Computed values

iron orthosilicate spinel by PBEsol+DMFT at 600 K with no U on the anions, paramagnetic, at long wavelengths -> static electronic refractive index (DFT+DMFT) 1.91; vs measured: Fe2SiO4 (fayalite): refractive index = 1.8642 (at 589 nm, mineral)